First-principles data

1. Y2CoWO6 (R-3): HSEsol (remark: another spin order may be lower) net magnetic moment 3.0 μB/formula unit
2. rhombohedral Li3Fe3MnO8 (R-3m): PBE+U (remark: other calculations of this phase find no net moment) total spin moment per formula unit 12.0 μB
3. orthorhombic Al2VO4 (Pma2): r2SCAN+U magnetic moment per formula unit 0.00 μB
4. hexagonal MgHf4B6 (P-6m2): r2SCAN net magnetic moment 0.00 μB per formula unit
5. InTa2AsSe2 (P-6m2): r2SCAN+rVV10 magnetic moment per formula unit 0.00 μB
6. copper aluminate spinel: vdW-DF2 magnetic moment per formula unit 1.00 μB
7. orthorhombic FePt2Cu (Pmmm): PBE net moment per formula unit 0.00 μB
8. orthorhombic Cs3BiO4 (Pnma): r2SCAN+rVV10 total spin moment 0.00 μB/formula unit